First-principles data

According to r2SCAN meta-GGA, MoV2 (C2/m, monoclinic) has an E above hull of 18 meV/atom, an E_coh per atom of 5.08 eV/atom, a N(EF) of 1.04 per eV per atom, an unrenormalised electronic heat capacity coefficient of 7.35 mJ/(mol K²) and a crystal density of 7.84 g/cm3.
At the r2SCAN meta-GGA level, Cu3Al with 9/18 substitution of Cu atoms by Ni shows a relative formation volume of -6.31 %, an energy of formation ΔEf of -0.328 eV/atom and an E(compound) − E(competing phases) of 0.036 eV/atom.
According to r²SCAN+rVV10, lead(IV) fluoride (PbF4) (I4/mmm, tetragonal) has a phonon entropy at 50 K of 18.5 J/(mol K), a phonon entropy at 100 K of 54.0 J/(mol K), a phonon entropy at 200 K of 110.5 J/(mol K), a phonon entropy at 298 K of 151.0 J/(mol K), a phonon entropy at 600 K of 231.5 J/(mol K) and a phonon entropy at 1000 K of 293.5 J/(mol K).
According to r2SCAN meta-GGA, PtRh (Pmmn, orthorhombic) has an E above hull of 11 meV/atom, an E_coh per atom of 5.58 eV/atom, a N(EF) of 1.60 per eV per atom, an unrenormalised electronic heat capacity coefficient of 7.52 mJ/(mol K²), a crystal density of 17.05 g/cm3 and a formation energy E_f calculated with spin–orbit coupling (SOC) of -0.021 eV/atom.
At the r2SCAN meta-GGA level, Co6HfP4 (P-6m2, hexagonal) shows an E above hull of 41 meV/atom, an E_coh per atom of 5.04 eV/atom, a N(EF) of 0.29 per eV per atom, an unrenormalised electronic heat capacity coefficient of 7.6 mJ/(mol K²), a crystal density of 8.73 g/cm3 and a formation energy E_f calculated with spin–orbit coupling (SOC) of -0.650 eV/atom.
At the r2SCAN meta-GGA level, Au2Ba8GaRh (Cmmm, orthorhombic) shows an E above hull of 60 meV/atom, an E_coh per atom of 3.01 eV/atom, a N(EF) of 0.82 per eV per atom, an unrenormalised electronic heat capacity coefficient of 23.2 mJ/(mol K²), a crystal density of 4.80 g/cm3 and a formation energy E_f calculated with spin–orbit coupling (SOC) of -0.392 eV/atom.
At the PBEsol+DMFT level, MoAu5 (P-62m) (+2% biaxial strain in the (0001) plane) shows a Sommerfeld coefficient of 20.130 mJ/(mol K²).
At the PET-OMat, harmonic, at constant volume, on a structure that the potential relaxed and DFT didn't level, CoO6SnY2 (Pmc21, orthorhombic) shows a MLIP harmonic CV(298 K) of 203 J/(mol K).
At the r²SCAN+U level, ordered Ba0.5Sr0.5MoO3 (I4/mmm, tetragonal) shows an E above hull of 31 meV/atom, a N(EF) of 0.14 per eV per atom, an unrenormalised electronic heat capacity coefficient of 1.60 mJ/(mol K²) and a crystal density of 6.43 g/cm3.
According to r2SCAN meta-GGA, Sc4CSe2S (P2/m) has an E above hull of 8 meV/atom, an E_coh per atom of 5.68 eV/atom, a N(EF) of 0.34 per eV per atom, an unrenormalised electronic heat capacity coefficient of 6.40 mJ/(mol K²) and a crystal density of 4.47 g/cm3.
According to r2SCAN meta-GGA, Ca2Cu9Y (P63/mmc, hexagonal) has an E above hull of 23 meV/atom, an E_coh per atom of 3.74 eV/atom, a N(EF) of 0.45 per eV per atom, an unrenormalised electronic heat capacity coefficient of 12.7 mJ/(mol K²) and a crystal density of 6.53 g/cm3.
At the PBEsol+DMFT level, LiFe2SiP (I4mm) shows a Sommerfeld coefficient of 7.835 mJ/(mol K²).
According to r2SCAN meta-GGA, Sc3Sb2P (Fddd) has an E above hull of 40 meV/atom, an E_coh per atom of 4.70 eV/atom, a N(EF) of 0.15 per eV per atom, an unrenormalised electronic heat capacity coefficient of 2.10 mJ/(mol K²), a crystal density of 4.91 g/cm3 and a formation energy E_f calculated with spin–orbit coupling (SOC) of -1.272 eV/atom.
At the r2SCAN meta-GGA level, BeCdS2 (Pmc21, orthorhombic) shows a phonon entropy at 50 K of 11.6 J/(mol K), a phonon entropy at 100 K of 32.0 J/(mol K), a phonon entropy at 200 K of 71.2 J/(mol K), a phonon entropy at 298 K of 102.4 J/(mol K), a phonon entropy at 600 K of 166.0 J/(mol K) and a phonon entropy at 1000 K of 215.6 J/(mol K).
According to r2SCAN meta-GGA, GeY (Pnma, orthorhombic) has a constant-volume heat capacity at 50 K of 14.8 J/(mol K), a constant-volume heat capacity at 100 K of 34.4 J/(mol K), a constant-volume heat capacity at 200 K of 45.2 J/(mol K), a constant-volume heat capacity at 298 K of 47.6 J/(mol K), a constant-volume heat capacity at 600 K of 49.4 J/(mol K) and a constant-volume heat capacity at 1000 K of 49.6 J/(mol K).
At the PBEsol+DMFT level, CGaNbTi (P63mc, hexagonal) shows a Sommerfeld coefficient of 2.932 mJ/(mol K²).
At the r2SCAN meta-GGA level, Al4PdSr (Cmcm, orthorhombic) shows an E above hull of 67 meV/atom, an E_coh per atom of 3.84 eV/atom, a N(EF) of 0.30 per eV per atom, an unrenormalised electronic heat capacity coefficient of 4.26 mJ/(mol K²) and a crystal density of 4.22 g/cm3.
At the r²SCAN+rVV10, harmonic, at constant volume level, chalcopyrite lithium gallium ditelluride (LiGaTe2) (I-42d, tetragonal) shows a constant-volume heat capacity at 298 K (r2SCAN, harmonic approximation) of 92.8 J/(mol K).
According to r2SCAN meta-GGA, Ba2Ni2Ga3 (C2/m) has an E above hull of 68 meV/atom, an E_coh per atom of 3.50 eV/atom, a N(EF) of 0.58 per eV per atom, an unrenormalised electronic heat capacity coefficient of 9.52 mJ/(mol K²) and a crystal density of 6.56 g/cm3.
According to r2SCAN meta-GGA, Ti6Sn2C (Fm-3m) has an E above hull of 28 meV/atom, an E_coh per atom of 5.21 eV/atom, a N(EF) of 0.34 per eV per atom, an unrenormalised electronic heat capacity coefficient of 7.20 mJ/(mol K²), a crystal density of 6.08 g/cm3 and a formation energy E_f calculated with spin–orbit coupling (SOC) of -0.519 eV/atom.
According to r2SCAN meta-GGA, CrPd2 (Immm, orthorhombic) has an E above hull of 0.0 meV/atom, an E_coh per atom of 4.06 eV/atom, a N(EF) of 0.80 per eV per atom, an unrenormalised electronic heat capacity coefficient of 5.70 mJ/(mol K²) and a crystal density of 9.98 g/cm3.
At the r2SCAN meta-GGA level, C4Sc3 (P4/mnc, tetragonal) shows a phonon entropy at 50 K of 2.8 J/(mol K), a phonon entropy at 100 K of 18.2 J/(mol K), a phonon entropy at 200 K of 66.5 J/(mol K), a phonon entropy at 298 K of 111.3 J/(mol K), a phonon entropy at 600 K of 210.7 J/(mol K) and a phonon entropy at 1000 K of 293.3 J/(mol K).
At the r2SCAN meta-GGA level, Nb13Pt3 (Amm2, orthorhombic) shows an E above hull of 92 meV/atom, an E_coh per atom of 6.57 eV/atom, a N(EF) of 0.83 per eV per atom, an unrenormalised electronic heat capacity coefficient of 31.4 mJ/(mol K²), a crystal density of 10.68 g/cm3 and a formation energy E_f calculated with spin–orbit coupling (SOC) of -0.280 eV/atom.
At the r²SCAN+rVV10 level, lanthanum diiodide (LaI2) (I4/mmm, tetragonal) shows an E above hull of 9 meV/atom, an E_coh per atom of 4.02 eV/atom, a N(EF) of 0.38 per eV per atom, an unrenormalised electronic heat capacity coefficient of 2.67 mJ/(mol K²), a crystal density of 6.01 g/cm3 and a formation energy E_f calculated with spin–orbit coupling (SOC) of -1.629 eV/atom.
At the r²SCAN+rVV10 level, amorphous Ge21Sn15Se64 (remark: a learned potential made the glass) shows a phonon entropy Sph (T = 300 K) of 4.98 k_B per atom and a zero-point energy (ZPE) of 26.3 meV/atom.
According to PBEsol+DMFT, B2 CoGa (Pm-3m) has a Sommerfeld coefficient of 3.748 mJ/(mol K²).
At the PBEsol+DMFT level, bcc metallic rhodium (Rh) shows a Sommerfeld coefficient of 10.77 mJ/(mol K²). In the lab, Rh (fcc, Fm-3m) shows a Sommerfeld coefficient of 4.9 mJ/(mol K²).
At the r²SCAN, quasi-harmonic to first order, at constant pressure, with the electrons' part, if any level, skutterudite EuFe4P12 shows a r2SCAN-calculated heat capacity Cp at room temperature of 362 J/(mol K).
According to r2SCAN meta-GGA, BiInTi4 (Cmmm, orthorhombic) has an E above hull of 57 meV/atom, an E_coh per atom of 4.08 eV/atom, a N(EF) of 0.78 per eV per atom, an unrenormalised electronic heat capacity coefficient of 10.98 mJ/(mol K²), a crystal density of 7.52 g/cm3 and a formation energy E_f calculated with spin–orbit coupling (SOC) of -0.163 eV/atom.
According to r2SCAN meta-GGA, amorphous zirconium-iron (72 at.% Zr and 28 at.% Fe) (remark: a learned potential made the glass) has a phonon entropy Sph (T = 300 K) of 4.65 k_B per atom and a zero-point energy (ZPE) of 25.4 meV/atom.
At the r2SCAN meta-GGA level, Ag2Sr (Imma, orthorhombic) shows an E above hull of 0.0 meV/atom, an E_coh per atom of 2.80 eV/atom, a N(EF) of 0.35 per eV per atom, an unrenormalised electronic heat capacity coefficient of 2.46 mJ/(mol K²) and a crystal density of 6.58 g/cm3.
At the r²SCAN+rVV10 level, MnAl2Te4 (I-42m) shows a constant-volume heat capacity at 50 K of 69.3 J/(mol K), a constant-volume heat capacity at 100 K of 114.8 J/(mol K), a constant-volume heat capacity at 200 K of 151.9 J/(mol K), a constant-volume heat capacity at 298 K of 163.8 J/(mol K), a constant-volume heat capacity at 600 K of 171.5 J/(mol K) and a constant-volume heat capacity at 1000 K of 173.6 J/(mol K).